SrZnCoF6 [P-31c] by r2SCAN+U -> volume 14.2 Å³/atom
strontium gold silicide Sr2AuSi [Amm2, orthorhombic] by r2SCAN meta-GGA -> volume 29.2 Å³/atom